Simulation summary

[r2SCAN+rVV10 with HSE06 band edges] Si(111) with a Pd3P2S8(0001) overlayer: valence band offset (Pd3P2S8 relative to Si) = -1.42 eV, conduction band offset (Pd3P2S8 relative to Si) = -0.01 eV
[r2SCAN] HfCoZn3 (#11): imaginary part of the interband dielectric function at 3 eV = 16, imaginary part of the interband dielectric function at 5 eV = 8.8
[r2SCAN+U] MnZrNbO6 (#102): V_zz(Mn) = -8.13 ×10²¹ V/m², asymmetry parameter η of the Mn EFG tensor = 0.30, size of the Mn NMR quadrupolar coupling C_Q = 64.9 MHz, Mn NQR frequency ν_NQR (highest line) = 19.1 MHz, V_zz(Zr) = -7.63 ×10²¹ V/m², asymmetry parameter η of the Zr EFG tensor = 0.25
[HSE06] La2FeO5 (#62): maximum absolute local magnetic moment on Fe (atomic-sphere integration) = 3.20 Bohr magnetons, maximum absolute local magnetic moment on O (atomic-sphere integration) = 0.22 Bohr magnetons